Simulation summary

With rVV10, we obtain for orthorhombic Nb₃ReS₆Se₂ (space group Imm2) a volume of the conventional unit cell of 482.3 Å³, a number of formula units Z of 2 and a volume per atom of 20.09 Å³.

Calculations on tetragonal HgSbO₃ (space group P4₁2₁2) with r2SCAN meta-GGA yield a unit cell volume (40 atoms) of 567.6 Å³.

With r2SCAN meta-GGA, we obtain for monoclinic Sn₃P₄ (space group P2₁/c) a unit cell volume (Z = 2) of 334.2 Å³.

Calculations on LaCeInGe2 (space group Cmmm) with MACE-MPA-0 (machine-learned potential) yield a unit-cell volume (Z = 4) of 511.2 Å³.

With DFT (PBE), we obtain for hexagonal HCdSeCl (space group P6₃mc) a unit-cell volume of 196.1 Å³, a number of formula units Z of 2 and a volume per atom of 24.51 Å³.

With r2SCAN meta-GGA, we obtain for tetragonal La₁₂YSn₃ (space group P4/mmm) a unit cell volume of 533.1 Å³ and a number of formula units Z of 1.

With PBEsol+D3(BJ), we obtain for triclinic Bi₂Sb₂SeTe₅ (space group P1) a volume of the unit cell (10 atoms) of 309.5 Å³ and a volume per atom of 30.95 Å³.

Calculations on tetragonal GaMoO₄F (space group P4/nmm) with DFT-LDA yield a unit-cell volume (14 atoms) of 179.2 Å³.

Calculations on SrLaNiO4 (space group Cmmm) with r²SCAN+U yield a unit cell volume of 365.1 Å³ and a number of atoms in the cell of 28.

With r2SCAN meta-GGA, we obtain for tetragonal FrBa₂F₅ (space group I4/mmm) a cell volume V of 361.9 Å³ and a number of formula units Z of 2.

With HSE06 hybrid DFT, we obtain for tetragonal U₂PdC₂ (space group I4/mmm) (remark: doubtful) a volume of the conventional unit cell (10 atoms) of 163.7 Å³.

With r2SCAN meta-GGA, we obtain for tetragonal LuYAl₂O₆ (space group I-42m) a volume of the unit cell (Z = 2) of 198.4 Å³ and a volume per atom of 9.920 Å³.

Calculations on In4B2As3Sb3 (space group P3m1) with r²SCAN+SOC yield a unit cell volume of 320.6 Å³ and a number of formula units Z of 1.

With HSE06 hybrid DFT, we obtain for Hf5ZrGa2O2 (space group Amm2) a volume of the conventional unit cell of 328.1 Å³ and a number of formula units Z of 2.

With r²SCAN+rVV10, we obtain for cubic CdSe (space group Pa-3) a cell volume V (16 atoms) of 411.2 Å³.

With r²SCAN+SOC, we obtain for Ba2SrAg (space group Pnma) a unit cell volume of 765.2 Å³ and a number of atoms in the cell of 16.

With DFT (PBEsol), we obtain for orthorhombic Sn₃Si₃C₂Ge₄ (space group Pmm2) a unit cell volume (12 atoms) of 238.6 Å³ and a volume per atom of 19.88 Å³.

Calculations on monoclinic KAgAsCl₆ (space group C2) with TM yield a cell volume V (Z = 2) of 502.4 Å³.

Calculations on Li2CuVSe2S2 (space group Cmm2) with r2SCAN meta-GGA yield a cell volume of 365.6 Å³, a number of atoms in the cell of 16 and a volume per atom of 22.85 Å³.

With PBE+D3(BJ), we obtain for trigonal Ga₄SeS₃ (space group P3m1) a cell volume of 177.7 Å³, a number of atoms in the cell of 8 and a volume per atom of 22.21 Å³.

With DFT (PBE), we obtain for orthorhombic CsCuZrS₃ (space group Cmcm) a unit cell volume (Z = 4) of 587.3 Å³.

Calculations on triclinic AuAsSe₄ (space group P-1) with rVV10 yield a cell volume V (12 atoms) of 350.7 Å³.

With r²SCANh, we obtain for monoclinic Ag₂Ga₂Se₃S (space group C2) a unit cell volume of 381.6 Å³ and a number of formula units Z of 2.

With EAM (force field), we obtain for orthorhombic AuAg (space group Pmma) a unit cell volume of 67.42 Å³ and a number of atoms in the cell of 4.